[r2SCAN] Ca2Pt8Si (space group Amm2): average imaginary part of the interband relative permittivity (800–2500 nm) = 48